Computed values

## rhombohedral CuScO2 (copper scandium oxide) (R-3m)
HSE06 hybrid DFT results
unit cell volume (hexagonal axes): 131.4 Å³
number of atoms in the cell: 12

## orthorhombic RuFeNiSi6 (Imm2)
MACE-MPA-0 (machine-learned potential) results
cell volume V (Z = 2): 247.5 Å³
volume per atom: 13.75 Å³

## tetragonal Cu2AlGaTe4 (I-4)
r2SCAN meta-GGA results
unit-cell volume: 437.9 Å³
number of formula units Z: 2
volume per atom: 27.37 Å³

## trigonal Rh3F4 (P-3)
r2SCAN meta-GGA results
volume of the unit cell: 255.8 Å³
number of formula units Z: 3
volume per atom: 12.18 Å³

## cubic PdV (Pm-3m)
r2SCAN meta-GGA results
unit cell volume (2 atoms): 29.97 Å³

## tetragonal Sc2ZrNbN4 (P4/mmm)
r2SCAN meta-GGA results
cell volume (Z = 1): 90.24 Å³

## AgBO2 (C2/c)
MACE-MPA-0+D3(BJ) (machine-learned potential) results
unit cell volume (Z = 4): 199.0 Å³

## orthorhombic In3S4 (Cmmm)
PET-OMAD-S (machine-learned potential) results
unit-cell volume (14 atoms): 312.8 Å³
volume per atom: 22.35 Å³

## monoclinic Cd6S3SeTe2 (C2/m)
DFT (PBEsol) results
volume of the conventional unit cell (Z = 2): 540.4 Å³

## Zn2Al2S5 (P3m1)
r²SCAN+rVV10 results
unit cell volume: 171.8 Å³
number of formula units Z: 1
volume per atom: 19.09 Å³

## AgSn2Sb (R-3m)
r2SCAN meta-GGA results
unit-cell volume (hexagonal axes): 314.8 Å³
number of formula units Z: 3

## tetragonal MoNi2Si2 (P4/mbm)
SOGGA11 results
unit cell volume: 125.4 Å³
number of atoms in the cell: 10

## trigonal AsSeCl (P3m1)
PET-OMat-S+D3(BJ) (machine-learned potential) results
conventional cell volume (3 atoms): 72.25 Å³

## orthorhombic In3As2Sb (Imm2)
r2SCAN meta-GGA results
cell volume V (12 atoms): 367.6 Å³

## La3Cu2AmO8 (P4mm)
r2SCAN meta-GGA results
unit cell volume (Z = 1): 195.3 Å³
volume per atom: 13.95 Å³

## monoclinic Mg2Zn2CdSe4Te (Cm)
DFT (PBEsol) results
unit cell volume: 1050 Å³
number of atoms in the cell: 40

## full-Heusler FeCo2Ga
r2SCAN meta-GGA results
unit cell volume (16 atoms): 182.2 Å³

## monoclinic V4CrW (P2/m)
mBEEF results
volume of the unit cell: 78.97 Å³
number of formula units Z: 1

## trigonal Al6N5P (P3m1)
r2SCAN meta-GGA results
unit cell volume: 140.5 Å³
number of formula units Z: 1

## tetragonal TaCoRh2 (P4/mmm)
HSE06 hybrid DFT results
unit cell volume (Z = 1): 53.77 Å³
volume per atom: 13.44 Å³

## trigonal Ga5Al3TeSe7 (P3m1)
rev-vdW-DF2 results
cell volume: 411.2 Å³
number of formula units Z: 1
volume per atom: 25.70 Å³

## tetragonal MnCu2Zn (P4/mmm)
r2SCAN meta-GGA results
volume of the unit cell (Z = 1): 51.40 Å³

## ferroelectric LiTaO3 (R3c)
SevenNet-0+D3(BJ) (machine-learned potential) results
volume of the conventional unit cell (hexagonal axes): 317.6 Å³
number of atoms in the cell: 30

## triclinic CuAgGa2Se2Te2 (P1)
DFT (PBEsol) results
unit cell volume (Z = 1): 203.5 Å³
volume per atom: 25.44 Å³